crystal; space group; case; experimental value; functional; remark; result
Ba2GeTe5; Pnma; -; -; r2SCAN+rVV10; -; "Vzz at the Ba nucleus -2.34 ×10²¹ V/m²; barium electric field gradient (EFG) asymmetry parameter 0.97; magnitude of CQ(Ba) 13.4 MHz; maximum barium nuclear quadrupole resonance (NQR) frequency 7.66 MHz; Vzz at the Ge nucleus -6.10 ×10²¹ V/m²; germanium electric field gradient (EFG) asymmetry parameter 0.40"
MgCa5Te6; C2/m; tellurium-site vacancy, 4i position, fractional coordinates 0.26, 0, 0.74; -; DD-RSH-CAM; further charges may be stable; "transition level ε(2+/1+) measured from the VBM 1.56 eV; transition level ε(2+/1+) measured down from the CBM 1.21 eV; transition level ε(1+/0) measured from the VBM 1.88 eV; transition level ε(1+/0) measured down from the CBM 0.90 eV"
ZrHf3Se8; P-3m1; -; -; rVV10; -; min. optical phonon freq. at Γ (imag. as negative) 15.06 cm⁻¹
PuK2Cl5; Pnma; -; -; r2SCAN+rVV10; without LO-TO splitting; ω_max(Γ) 253 cm⁻¹
C5H13ClN2O2S; P21/m; -; -; hybrid DFT (HSE06); -; calculated Eg 6.9 eV
VZrO4F; C2/m; -; -; DFT (r2SCAN); -; "Zr a-axis RMS displacement at 298 K 0.069 Å; rms displacement u_rms of Zr along [010] at T = 298 K 0.069 Å; rms displacement of Zr along c at 298 K 0.076 Å; V a-axis RMS displacement at 298 K 0.067 Å; rms displacement u_rms of V along [010] at T = 298 K 0.072 Å; rms displacement of V along c at 298 K 0.065 Å"
AuLiKFrTe2; P3m1; -; -; PET-MAD-S 1.6 (machine-learned potential); -; "elastic tensor component C44 11.14 GPa; Voigt-Reuss-Hill Poisson ratio ν_VRH 0.258; polycrystalline longitudinal elastic wave velocity vl 2.700 km s⁻¹; polycrystalline shear wave velocity 1.543 km s⁻¹; elastic Debye temperature θD 156.9 K"
WMoN4; Pmmn; -; -; DFT (r2SCAN); -; magnetization M 0.0 μB/atom
TiAsPO6F2; P3m1; -; -; HSE06+D3; -; "density 3.199 g/cc; nearest-neighbor distance averaged over all atoms 1.614 Å; cell parameter a 5.347 Å; average bond length from P to its 4 closest atoms 1.516 Å; average bond length from As to its 4 closest atoms 1.658 Å"
Li2KSb; R3m; -; -; BLYP; -; formation enthalpy -0.7 eV per atom
WSrN3; P1; holes; -; r2SCAN with spin–orbit coupling; The undoped crystal's own electrons and holes change the coefficient by 10 μV/K or more up to 10¹⁸ per cm³ at 900 K, and the second set's often at heavier doping and lower temperature too. Those values hang on the gap, and on giving electrons and holes the same relaxation time. r2SCAN usually makes a gap too narrow. HSE06 gives these bands a gap of 1.92 eV; "Seebeck coefficient (1e+18 cm⁻³ doping, 600 K) 748 μV/K; Seebeck coefficient (1e+19 cm⁻³ doping, 600 K) 549 μV/K; Seebeck coefficient (1e+20 cm⁻³ doping, 600 K) 351 μV/K; Seebeck coefficient (1e+21 cm⁻³ doping, 600 K) 156 μV/K"
Bi2Y4PSe; P2/m; -; -; r2SCAN+rVV10; -; "NN Y–P separation 2.86 Å; NN Y–Se separation 2.95 Å; NN Y–Bi separation 3.05 Å"
CdBi2PbO6; R3; -; -; DFT (r2SCAN); -; "vibrational free energy at 50 K 47 meV atom⁻¹; vibrational free energy at 100 K 43 meV atom⁻¹; vibrational free energy at 200 K 28 meV atom⁻¹; vibrational free energy at 600 K -111 meV atom⁻¹; vibrational free energy at 1000 K -321 meV atom⁻¹"
Ho2O3; Ia-3; -; formation enthalpy -1880.7 kJ/mol (C-type, 298 K); DFT (r2SCAN); -; formation enthalpy -3.9 eV per atom
Ga4Ag2Mg; Imm2; -; -; DFT (r2SCAN); -; "Vzz at the Mg nucleus 1.76 ×10²¹ V/m²; magnesium electric field gradient (EFG) asymmetry parameter 0.01; magnitude of CQ(Mg) 8.47 MHz; maximum magnesium nuclear quadrupole resonance (NQR) frequency 2.54 MHz; Vzz at the Ga nucleus -3.26 ×10²¹ V/m²; gallium electric field gradient (EFG) asymmetry parameter 0.41"
Au(111) on BeO(10−10) (wurtzite structure); -; -; -; r2SCAN+rVV10 with HSE06 band edges; -; n-type Schottky barrier height 5.77 eV